Q: What does r2SCAN+U give for Mn2PaO6 in I4/mmm?
A: The wavelength (dip in reflectance) is 490 nm and the reflectance (dip in reflectance) is 19 %.

Task: estimate the DFT (r2SCAN) result for BaIn3Pt in P4/nmm, no. 129.
Answer: wavelength (dip in reflectance) 460 nm and reflectance (dip in reflectance) 50 %

Q: What does r2SCAN+rVV10 give for ordered LaSbTe0.5S0.5 in P4mm, no. 99?
A: The wavelength (dip in reflectance) is 580 nm and the reflectance (dip in reflectance) is 27 %.

Q: What does DFT (r2SCAN) give for ordered Mg1.5Zn0.5Ga in Cmmm, no. 65?
A: The wavelength (dip in reflectance) is 640 nm and the reflectance (dip in reflectance) is 66 %.

Task: estimate the DFT (r2SCAN) result for YMg11Ni in C2/m.
Answer: wavelength (dip in reflectance) 610 nm and reflectance (dip in reflectance) 70 %

Q: What does DFT (r2SCAN) give for Cu6O8Sc in Fm-3m, no. 225?
A: The wavelength (dip in reflectance) is 650 nm and the reflectance (dip in reflectance) is 18 %.

Task: estimate the DFT (r2SCAN) result for GeIn3La3Rh2 in P-62m, no. 189.
Answer: wavelength (dip in reflectance) 690 nm and reflectance (dip in reflectance) 52 %

Q: What does DFT (r2SCAN) give for CaCu2 in Imma, no. 74?
A: The wavelength (dip in reflectance) is 720 nm and the reflectance (dip in reflectance) is 62 %.

Task: estimate the DFT (r2SCAN) result for Mo2NbW in P4/mmm, no. 123.
Answer: wavelength (dip in reflectance) 550 nm and reflectance (dip in reflectance) 54 %

Task: estimate the DFT (r2SCAN) result for AgRh3Sc4 in P4/mmm, no. 123.
Answer: wavelength (dip in reflectance) 450 nm and reflectance (dip in reflectance) 30 %

Q: What does DFT (r2SCAN) give for LaMgPt2Sc2 in P-3m1, no. 164?
A: The wavelength (dip in reflectance) is 410 nm and the reflectance (dip in reflectance) is 36 %.

Task: estimate the DFT (r2SCAN) result for Bi2CSc2Y2 in I4/mmm, no. 139.
Answer: wavelength (dip in reflectance) 610 nm and reflectance (dip in reflectance) 33 %